First-principles data

LDA run on Cd3STe2 (space group P31m, no. 157) finished: volume of the unit cell (Z = 2) = 352.3 Å³, volume per atom = 29.36 Å³
r²SCAN run on MnPt6Zn intermetallic (space group Fm-3m, no. 225) finished: cell volume = 475.5 Å³, number of atoms in the cell = 32
r²SCAN run on Li2CdSiS4 (space group I-4) finished: volume of the unit cell (16 atoms) = 335.2 Å³
r²SCAN run on ScCoIr2B (space group P4/mmm) finished: unit cell volume = 66.65 Å³, number of atoms in the cell = 5, volume per atom = 13.33 Å³
HSEsol run on AuCu4In intermetallic (space group Cmmm, no. 65) finished: volume of the unit cell = 165.7 Å³, number of atoms in the cell = 12, volume per atom = 13.81 Å³
optB86b-vdW run on BrFRb3 (space group P3m1, no. 156) finished: cell volume = 195.9 Å³, number of formula units Z = 1, volume per atom = 39.17 Å³
LDA run on NaSrP (space group P-62m) finished: cell volume (9 atoms) = 214.6 Å³
r²SCAN run on Nb3N2 (space group P6322) finished: unit cell volume = 124.2 Å³, number of atoms in the cell = 10, volume per atom = 12.42 Å³
r²SCAN+rVV10 run on Cs4CdBi2 intermetallic (space group R-3m, no. 166) finished: unit cell volume (hexagonal axes, Z = 3) = 1184 Å³, volume per atom = 56.37 Å³
PBEsol run on Co3P4 (space group Immm) (remark: doubtful: the cells may differ in a second way, such as a distortion that only some of them made, so their differences needn't come from the stated change) finished: cell volume = 175.4 Å³, number of atoms in the cell = 14
CHGNet 0.3.0 (machine-learned potential) run on LuNi2TaO6 (space group R3) finished: volume of the unit cell (hexagonal axes, Z = 3) = 345.6 Å³
r²SCAN run on zincblende InSb (space group F-43m, no. 216) finished: unit-cell volume = 282.1 Å³, number of formula units Z = 4, volume per atom = 35.26 Å³